Calculated properties

1. SrAgCuZn in R3m, rhombohedral: r2SCAN meta-GGA E_f -0.17 eV atom⁻¹
2. CaNiRh2Ga4 in R-3m, rhombohedral: r2SCAN meta-GGA E_f -0.58 eV atom⁻¹
3. CdIn2SnO6 in R3, rhombohedral: MS1 (remark: doubtful: it includes the strain energy of another functional's geometry) E_f -1.56 eV atom⁻¹
4. GdScS3 in Pnma, orthorhombic: revPBE E_f -1.94 eV atom⁻¹
5. LaZrNi2Ge2 in P-3m1: HSE06 hybrid DFT (remark: doubtful: it includes the strain energy of another functional's geometry) E_f -0.86 eV atom⁻¹
6. ZnCrSiO5 in P-1, triclinic: r2SCAN+U E_f -2.31 eV atom⁻¹
7. Bi3Ir8Sb5Se6S2 in P1, triclinic: r2SCAN meta-GGA E_f -0.45 eV atom⁻¹
8. Cs3Rb2NpF9 in P-3m1, trigonal: r2SCAN+U E_f -3.27 eV atom⁻¹
9. TiMo2S2Se4 in P3m1: HSE06+D3(BJ) (remark: doubtful: it includes the strain energy of another functional's geometry) E_f -0.94 eV atom⁻¹
10. Rb2CdNpO6 in Fm-3m, cubic: r2SCAN meta-GGA E_f -2.04 eV atom⁻¹
11. Mg3Se2Te in Imm2, orthorhombic: DFT (PBEsol) E_f -1.07 eV atom⁻¹
12. AlB2N2P in P3m1: PET-MAD-S 1.6 (machine-learned potential) E_f -0.72 eV atom⁻¹
13. Hf4ZnO2S in P-6m2: HSE06 hybrid DFT (remark: doubtful: it includes the strain energy of another functional's geometry) E_f -1.39 eV atom⁻¹
14. EuNi2Ga3 in Cmcm: r2SCAN meta-GGA E_f -0.55 eV atom⁻¹
15. chalcopyrite CdSnAs2, NSP calculation: r2SCAN+rVV10 E_f -0.18 eV atom⁻¹ [measured: CdSnAs2 (I-42d): formation enthalpy -60.7 kJ/mol, or -0.157 eV/atom]
16. HfV3In2C2 in P3m1, trigonal: RPA@r2SCAN E_f -0.46 eV atom⁻¹